According to r²SCAN+D3(BJ), XeBr2 (xenon dibromide) (I4/mmm) has a lowest optical phonon at the zone centre (negative if imaginary) of 49.11 cm⁻¹.
According to r²SCAN, PbSc2Te3Se (Pnma) has a bulk modulus of 49 GPa.
At the DFT-LDA level, KZnCl3 (Cmc2_1) shows a calculated band gap of 3.61 eV.
At the HSE level, RbMnMo2O8 (C2/m) shows a sizes of the largest moments within atomic spheres (Mn) of 3.29 μB.
At the HSE level, the zinc-copper pair (Zn_i–Cu_Zn) in ZnO (zinc oxide) (remark: Cu_Zn–Zn_i(+2) has rearranged away from the named sites) shows a binding energy (positive if they attract) (Fermi level at the valence band's top) of 0.40 eV.
At the r²SCAN level, YMnPd6 (P4/mmm) shows a bulk modulus of 146 GPa.
At the HSE level, carbon incorporated on the oxygen sublattice in body-centered tetragonal niobium dioxide (I4_1/a) (site (0.01, 0.37, 0.99), multiplicity 16, Wyckoff letter f) (remark: further charges may be stable; The perfect crystal gains by a distortion that a defect or a carrier set off in another calculation, so it is probably unstable at 0 K, and these numbers are for the undistorted form) shows a zero phonon line (hole capture at charge -1) of 0.93 eV, a relaxation energy (hole capture at charge -1) of 0.57 eV, a mean phonon energy (hole capture at charge -1) of 62 meV, a lower bound on the Huang Rhys factor (hole capture at charge -1) of 9.1 and a classical barrier to nonradiative capture (hole capture at charge -1) of 0.06 eV.
According to r²SCAN+rVV10, Ag2InGaSe4 (I-4) has an energy above hull of 1 meV/atom, a cohesive energy of 3.36 eV/atom and a density of 5.71 g/cm³.
According to r²SCAN, Hf2ZnGa (P4/mmm) has a reflectance (450 nm) of 48 %, a reflectance (550 nm) of 50 %, a reflectance (633 nm) of 51 % and a reflectance (650 nm) of 51 %.
At the r²SCAN level, Sc3Mg2Ag3 (Immm) shows a shear modulus of 30.0 GPa, a Young's modulus of 78.6 GPa, a Poisson ratio of 0.31, a density of 5.13 g/cm³, a hydrostatic bulk modulus of 69.4 GPa and a universal anisotropy index of 2.0.
According to r²SCAN+rVV10, AlP(110) [F-43m] grown on WSe2(0001) [P6_3/mmc] has a work of separation of 0.24 J/m², a shortest distance across of 3.43 Å and an interface dipole of 0.06 eV.
At the r²SCAN level, ScGa (Pnma) (using the ScSi cell parameters) shows a density of states within about 0.2 eV of the Fermi level of 0.683 states/eV per atom, a shear modulus (Hill average) of 57.35 GPa, a Young's modulus (Hill average) of 148.8 GPa, a Poisson's ratio (Hill average) of 0.297, a longitudinal speed of sound in a polycrystal of 6.137 km/s and a transverse speed of sound in a polycrystal of 3.298 km/s.